DFT results

1. orthorhombic Y3BiO7 (#63), conduction-band electrons: r2SCAN+SOC Seebeck coefficient at 600 K (doping 1e+18 per cm³) -540 μV/K, Seebeck coefficient at 600 K (doping 1e+19 per cm³) -343 μV/K, Seebeck coefficient at 600 K (doping 1e+20 per cm³) -162 μV/K, Seebeck coefficient at 600 K (doping 1e+21 per cm³) -47 μV/K
2. monoclinic SrSnGeO5 (#15), p-type conduction: HSE06+SOC Seebeck coefficient at 600 K (doping 1e+18 per cm³) 763 μV/K, Seebeck coefficient at 600 K (doping 1e+19 per cm³) 564 μV/K, Seebeck coefficient at 600 K (doping 1e+20 per cm³) 366 μV/K, Seebeck coefficient at 600 K (doping 1e+21 per cm³) 165 μV/K